ZnCd2Te3 (space group Cc), Te_Cd defect, on the 4a site, fractional coordinates 0.0, 0.25, 0.5 / r2SCAN+rVV10 with HSE06 band edges / (2+/+) CTL above the VBM: 0.13 eV / (2+/+) CTL below the CBM: 1.63 eV / (+/0) CTL above the VBM: 0.49 eV / donor ionization energy (+/0): 1.27 eV / acceptor ionization energy (0/−): 1.39 eV / (0/−) CTL below the CBM: 0.37 eV
Lu4Ba3O9 (space group R3), Lu_Ba defect, on the 3a site, fractional coordinates 0, 0, 0.16 / r2SCAN with HSE06 band edges (remark: further charges may be stable) / (+/−) CTL above the VBM: 4.90 eV / (+/−) CTL below the CBM: 0.10 eV
BiAc2Rb3S6 (space group C2/m), v_S defect, on the 8j site with fractional coordinates 0.23, 0.34, 0.71 / hybrid DFT (HSE06) / (2+/0) CTL above the VBM: 1.98 eV / (2+/0) CTL below the CBM: 1.77 eV
tetradymite-type Bi2Te2Se, v_Se defect / DD-RSH-CAM (remark: further charges may be stable) / (2+/+) CTL above the VBM: 0.58 eV / (2+/+) CTL below the CBM: 0.00 eV / (+/0) CTL above the VBM: 0.58 eV / donor ionization energy (+/0): 0.00 eV
IrSb2 (space group P21/c), Sn_Sb defect, Wyckoff 4e, x = 0.35, y = 0.13, z = 0.62 / hybrid DFT (HSE06) / acceptor ionization energy (0/−): 0.00 eV / (0/−) CTL below the CBM: 0.76 eV
Y2CaO4 (space group Cmcm), v_Y defect / hybrid DFT (HSE06) / (2−/3−) CTL above the VBM: 1.51 eV / (2−/3−) CTL below the CBM: 3.22 eV
non-crystalline LaAlO (atomic ratio La:Al:O = 20:20:60), Nb_Al defect, ⟨…⟩ over sites / DFT (r2SCAN) (remark: the same calculation in HSE06 failed its lab check; a learned potential made the glass) / (2+/+) CTL above the VBM: 2.76 eV / (+/0) CTL above the VBM: 3.33 eV / acceptor ionization energy (0/−): 3.89 eV
Zn2GeSiN4 (space group I-4), interstitial H / hybrid DFT (HSE06) / (+/−) CTL above the VBM: 3.32 eV / (+/−) CTL below the CBM: 0.68 eV
Ta3NaO8 (space group Ibam), N_O defect, Wyckoff site 16k, x = 0.19, y = 0.36, z = 0.3 / r2SCAN with HSE06 band edges (remark: further charges may be stable) / (3+/2+) CTL above the VBM: 1.77 eV / (3+/2+) CTL below the CBM: 2.46 eV / (2+/−) CTL above the VBM: 1.81 eV / (2+/−) CTL below the CBM: 2.42 eV
LaVO4 (space group P21/c), N on O's site, site 4e at 0.34 0.61 0.02 / r2SCAN with HSE06 band edges (remark: further charges may be stable) / (3+/+) CTL above the VBM: 1.79 eV / (3+/+) CTL below the CBM: 3.36 eV / (+/−) CTL above the VBM: 2.14 eV / (+/−) CTL below the CBM: 3.01 eV
HfZrO4 (space group Pc), Ga on Hf's site next to Y on Hf's site, an ordered alloy / PBE0 (remark: the host may rearrange around Ga_Hf–Y_Hf(+1); the host may rearrange around Ga_Hf–Y_Hf(0)) / (+/0) CTL above the VBM: 1.27 eV
ordered Mg0.75Zn0.25Te (space group P-43m), Zn_Te defect / DD-RSH-CAM (remark: further charges may be stable) / (−/2−) CTL above the VBM: 3.29 eV / (−/2−) CTL below the CBM: 0.18 eV